Task: estimate the PBEsol result for CeThO4 [R-3m].
Answer: magnetic moment 0.00 μB/formula unit

Q: What does r2SCAN give for the barium zirconium niobium oxide Ba2ZrNbO6 [P-3]?
A: The net magnetisation per formula unit is 0.00 Bohr magnetons.

Task: estimate the rev-vdW-DF2 result for SbBO3 [R3c].
Answer: magnetic moment 0.00 μB/formula unit

Q: What does LDA give for Ba2FeWO6 [Fm-3m]?
A: The net magnetisation per formula unit is 4.0 Bohr magnetons.

Task: estimate the r2SCAN result for the lithium strontium osmium nitride LiSr2OsN4 [P2_1/m].
Answer: total spin moment per formula unit 0.00 μB

Task: estimate the r2SCAN result for SrZn5 intermetallic [Pnma].
Answer: magnetic moment 0.00 μB per formula unit

Q: What does r2SCAN give for Ge3P4 [I-42m]?
A: The total spin moment is 0.00 μB per formula unit.

Task: estimate the r2SCAN result for the strontium bismuth oxide SrBi2O6 [P-31m].
Answer: net moment 0.00 μB/formula unit